Simulation summary

Calculations on rhombohedral Mg7Si2Bi2 (R-3m, #166) with r²SCAN yield a volume of the conventional unit cell (hexagonal axes) of 797.3 Å³ and a number of formula units Z of 3.
With r²SCAN, we obtain for TbFe2Ge2 (I4/mmm) a cell volume V (10 atoms) of 167.3 Å³ and a volume per atom of 16.73 Å³.
Calculations on CuAgS3 (C2) with GGA-PBEsol yield a volume of the conventional unit cell of 362.4 Å³ and a number of atoms in the cell of 20.
Calculations on orthorhombic Li7VSn (Cmmm, #65) with GGA-PBE yield a unit cell volume (36 atoms) of 640.1 Å³.
With GGA-PBEsol, we obtain for monoclinic AlInGa2Zn2O8 (Pm, #6) a cell volume (14 atoms) of 153.5 Å³ and a volume per atom of 10.97 Å³.
Calculations on Au5In (P4/mmm) with r²SCAN+SOC yield a unit cell volume of 109.5 Å³, a number of formula units Z of 1 and a volume per atom of 18.25 Å³.
Calculations on InGaAl4Se6 (Cm) with rev-vdW-DF2 yield a unit cell volume of 624.2 Å³ and a number of atoms in the cell of 24.
Calculations on face-centered cubic Al with revTPSS yield a volume of the unit cell of 64.32 Å³ and a number of atoms in the cell of 4.